Q: What does r²SCAN give for Al3Ti12Ge (Pmmm)?
A: The volume magnetization μ_0M is 0.031 T and the degree of spin polarisation at the Fermi energy is 4 %.

Task: estimate the r²SCAN result for Pt8Co2Fe (C2/m).
Answer: volume magnetization μ_0M 0.75 T and degree of spin polarisation at the Fermi energy -28 %

Q: What does r²SCAN give for EuMgGa3 (I-4m2)?
A: The volume magnetization μ_0M is 0.78 T and the degree of spin polarisation at the Fermi energy is 22 %.

Q: What does r²SCAN+U give for TiCoMg30O32 (P4/mmm)?
A: The volume magnetization μ_0M is 0.058 T.

Q: What does r²SCAN+U+rVV10 give for MnCsSbCl6 (P312)?
A: The volume magnetization μ_0M is 0.19 T.

Task: estimate the r²SCAN result for Mn4GeAs3 (Pmm2).
Answer: volume magnetization μ_0M 1.19 T and degree of spin polarisation at the Fermi energy 11 %

Task: estimate the r²SCAN result for Sr2Ba7 (P-62m).
Answer: volume magnetization μ_0M 0.004 T

Q: What does r²SCAN give for Mn4Co8Ge3Si (R-3m)?
A: The volume magnetization μ_0M is 1.29 T and the degree of spin polarisation at the Fermi energy is 89 %.

Q: What does r²SCAN give for Ga4Zr3Y2 (P21/c)?
A: The volume magnetization μ_0M is 0.13 T and the degree of spin polarisation at the Fermi energy is 58 %.

Task: estimate the r²SCAN result for VMn3Tl3S8 (R-3m).
Answer: volume magnetization μ_0M 0.47 T and degree of spin polarisation at the Fermi energy 100 %

Task: estimate the r²SCAN result for Ni8Ti (I4/mmm).
Answer: volume magnetization μ_0M 0.41 T and degree of spin polarisation at the Fermi energy -63 %

Task: estimate the r²SCAN+U result for Sr2Cr2O7 (P-1).
Answer: volume magnetization μ_0M 0.15 T